Task: estimate the PBE+D3 result for SrGeO3 (Pm-3m).
Answer: volume of the unit cell (5 atoms) 56.05 Å³

Q: What does DFT (r2SCAN) give for hexagonal GaP₃Y₂ (P6̄m2)?
A: The unit cell volume (Z = 1) is 128.5 Å³.

Task: estimate the hybrid DFT (HSE06) result for tetragonal Al₃Cu₂Ni (P4/mmm).
Answer: volume of the unit cell (6 atoms) 76.00 Å³

Q: What does MACE-MPA-0 (machine-learned potential) give for monoclinic Ba₂MgS₄Sr (P2/m)?
A: The unit cell volume (8 atoms) is 224.8 Å³.

Q: What does r2SCAN+rVV10 give for rhombohedral InTe₂Y (R3̄m)?
A: The unit-cell volume (hexagonal axes) is 399.0 Å³ and the number of formula units Z is 3.

Q: What does DFT (PBEsol) give for tetragonal Co₂Ge₂Y (I4/mmm)?
A: The cell volume V is 152.5 Å³, the number of atoms in the cell is 10 and the volume per atom is 15.25 Å³.

Task: estimate the DFT (LDA) result for In3AlAs2SbP (Cm).
Answer: unit cell volume 430.5 Å³ and number of atoms in the cell 16

Q: What does DFT (PBEsol) give for orthorhombic Ca₂STe₃Th (Amm2)?
A: The volume of the conventional unit cell is 465.7 Å³ and the number of atoms in the cell is 14.

Q: What does PET-OMat-S (machine-learned potential) give for sulvanite-type copper niobium sulfide?
A: The unit cell volume (Z = 1) is 167.7 Å³ and the volume per atom is 20.97 Å³.

Task: estimate the DFT (PBE) result for tetragonal CeP₂Tc₂ (I4/mmm).
Answer: cell volume 168.8 Å³ and number of atoms in the cell 10

Q: What does PET-MAD-S 1.6+D3(BJ) (machine-learned potential) give for monoclinic Cs₂Hg₂SnTe₄ (C2/m)?
A: The volume of the unit cell is 674.1 Å³ and the number of formula units Z is 2.

Q: What does r2SCAN+rVV10 give for orthorhombic Cs₂I₆Mo (Amm2)?
A: The cell volume (36 atoms) is 1527 Å³.

Task: estimate the r2SCAN+rVV10 result for monoclinic LiRbSe₃U (P2₁/m).
Answer: conventional cell volume 355.8 Å³ and number of formula units Z 2

Task: estimate the HISS result for AlNi2 (I4/mmm).
Answer: unit-cell volume (6 atoms) 66.72 Å³ and volume per atom 11.12 Å³

Task: estimate the DFT (r2SCAN) result for tetragonal Au₄Ca₅Pd (P4/mmm).
Answer: unit-cell volume (10 atoms) 230.1 Å³

Q: What does PET-OMat-S+D3(BJ) (machine-learned potential) give for rhombohedral BaBi₂Li₄ (R3̄m)?
A: The unit cell volume (hexagonal axes) is 517.7 Å³ and the number of atoms in the cell is 21.

Task: estimate the r2SCAN+rVV10 result for HgIn2Se4 (I-4).
Answer: unit cell volume (Z = 2) 399.7 Å³ and volume per atom 28.55 Å³

Task: estimate the DFT (r2SCAN) result for tetragonal NbPd₂Ti (P4/mmm).
Answer: volume of the unit cell 62.74 Å³ and number of formula units Z 1

Q: What does HSEsol give for rhombohedral BeGaNS (R3m)?
A: The volume of the conventional unit cell (hexagonal axes) is 593.8 Å³ and the number of atoms in the cell is 48.

Task: estimate the r2SCAN+rVV10 result for tetragonal C₁₀H₈CdN₂O₄S (P4̄2₁m).
Answer: conventional cell volume (52 atoms) 554.3 Å³ and volume per atom 10.66 Å³

Q: What does PET-OMAD-S (machine-learned potential) give for tetragonal InMg₂SnSr (I4mm)?
A: The cell volume (10 atoms) is 272.5 Å³.

Task: estimate the DFT (PBEsol) result for trigonal CoNiRuSi₆ (P3m1).
Answer: volume of the unit cell (Z = 1) 120.4 Å³

Q: What does DFT (LDA) give for orthorhombic CdO₄Sn₃ (Amm2)?
A: The unit-cell volume (16 atoms) is 262.0 Å³.

Q: What does DFT (LDA) give for trigonal CHfW (P31m)?
A: The volume of the unit cell is 121.0 Å³ and the number of atoms in the cell is 9.

Task: estimate the MACE-MPA-0 (machine-learned potential) result for tetragonal Bi₂Fe₂Rb (I4/mmm).
Answer: cell volume V 255.8 Å³ and number of formula units Z 2

Task: estimate the PET-OMat-S (machine-learned potential) result for monoclinic GeS₂Sr (Pm).
Answer: unit-cell volume 95.93 Å³ and number of formula units Z 1

Task: estimate the PET-OMat-S+D3(BJ) (machine-learned potential) result for SbAsSSe2 (Cm).
Answer: cell volume (Z = 6) 715.2 Å³

Task: estimate the DFT (PBEsol) result for trigonal Mo₅N₈W₃ (P3̄m1).
Answer: unit-cell volume 158.0 Å³ and number of formula units Z 1

Q: What does PET-OMAD-S (machine-learned potential) give for BaCu2As2 (I4/mmm)?
A: The volume of the conventional unit cell is 198.7 Å³, the number of formula units Z is 2 and the volume per atom is 19.87 Å³.

Task: estimate the rev-vdW-DF2 result for rhombohedral ReS₄V (R3m).
Answer: cell volume V (hexagonal axes, 18 atoms) 299.6 Å³ and volume per atom 16.64 Å³

Task: estimate the DFT (r2SCAN) result for K2RuO2F (P-3m1).
Answer: volume of the unit cell 83.95 Å³, number of atoms in the cell 6 and volume per atom 13.99 Å³

Q: What does PET-OMAD-S+D3(BJ) (machine-learned potential) give for monoclinic AsGaIn₂P₂ (C2)?
A: The unit cell volume is 567.9 Å³ and the number of formula units Z is 4.